At the HSE06 hybrid DFT level, BaGe5 (P6/mmm) shows a unit cell volume of 136.1 Å³, a number of formula units Z of 1 and a volume per atom of 22.69 Å³.

According to r2SCAN meta-GGA, WMo3N4 (Pmm2) has a unit cell volume of 80.94 Å³, a number of formula units Z of 1 and a volume per atom of 10.12 Å³.

At the PET-OMAD-S (machine-learned potential) level, Ta3Nb3Pb2 (R32) shows a unit cell volume (hexagonal axes) of 448.5 Å³, a number of atoms in the cell of 24 and a volume per atom of 18.69 Å³.

According to HSE06 hybrid DFT, CoSi (Pnma) has a unit cell volume of 89.10 Å³, a number of formula units Z of 4 and a volume per atom of 11.14 Å³.

At the r2SCAN meta-GGA level, SrPdH4 (Immm) shows a unit cell volume of 148.2 Å³, a number of atoms in the cell of 12 and a volume per atom of 12.35 Å³.

According to r2SCAN meta-GGA, LaAuZn2Si (Imm2) has a unit cell volume (Z = 2) of 193.7 Å³.

At the PET-OMAD-S (machine-learned potential) level, SnGe3O8 (Immm) shows a unit cell volume of 242.8 Å³ and a number of formula units Z of 2.

At the PET-OMAD-S (machine-learned potential) level, TiNb4 (R-3m) shows a unit cell volume (hexagonal axes) of 259.0 Å³ and a number of atoms in the cell of 15.

At the r2SCAN+U level, Sr2CrTaO6 (I4/m) shows a unit cell volume of 245.2 Å³ and a number of atoms in the cell of 20.

According to r2SCAN+rVV10, CaAgBi2 (P4/nmm) has a unit cell volume of 213.6 Å³ and a number of formula units Z of 2.

At the optB86b-vdW level, CdTc2O8 (P-3m1) shows a unit cell volume (11 atoms) of 171.6 Å³.

According to PET-OMat-S (machine-learned potential), Mg4PbP2As2 (P4/mmm) has a unit cell volume (9 atoms) of 229.3 Å³.

At the DFT-LDA level, PbSiGe2 (P2) shows a unit cell volume of 82.09 Å³ and a number of formula units Z of 1.

At the r2SCAN meta-GGA level, Y3Ni3In (Cmcm) shows a unit cell volume (28 atoms) of 560.6 Å³.

According to vdW-DF-C09, Cd3AsSb (Pm-3m) has a unit cell volume of 136.4 Å³, a number of formula units Z of 1 and a volume per atom of 27.27 Å³.

According to DFT (PBEsol), Be4SiC3N8 (C2) has a unit cell volume (Z = 2) of 314.4 Å³ and a volume per atom of 9.824 Å³.